Calculated properties

| compound | symmetry | theory | result |
|---|---|---|---|
| Ac2N6P2Zr | R-3m | DFT (r2SCAN) | EFG tensor eigenvalue Vzz for Ac 33.2 ×10²¹ V/m²; asymmetry parameter η of the Ac EFG tensor 0.00; EFG tensor eigenvalue Vzz for Zr 0.177 ×10²¹ V/m²; asymmetry parameter η of the Zr EFG tensor 0.00; unsigned quadrupole coupling constant (QCC) of Zr 0.754 MHz; max. NQR freq. (Zr) 0.226 MHz |
| Y6Mg23Sn | Fm-3m | DFT (r2SCAN) | EFG tensor eigenvalue Vzz for Sn 0.00 ×10²¹ V/m² |
| La6O12Sb | R-3 | DFT (r2SCAN) | EFG tensor eigenvalue Vzz for La -12.4 ×10²¹ V/m²; asymmetry parameter η of the La EFG tensor 0.78; unsigned quadrupole coupling constant (QCC) of La 61.5 MHz; max. NQR freq. (La) 12.3 MHz; EFG tensor eigenvalue Vzz for Sb 5.44 ×10²¹ V/m²; asymmetry parameter η of the Sb EFG tensor 0.00 |
| AlAsO4 (aluminium arsenate) | Cmcm | DFT (r2SCAN) | EFG tensor eigenvalue Vzz for Al -3.30 ×10²¹ V/m²; asymmetry parameter η of the Al EFG tensor 0.18; unsigned quadrupole coupling constant (QCC) of Al 11.7 MHz; max. NQR freq. (Al) 3.49 MHz; EFG tensor eigenvalue Vzz for As 4.86 ×10²¹ V/m²; asymmetry parameter η of the As EFG tensor 0.93 |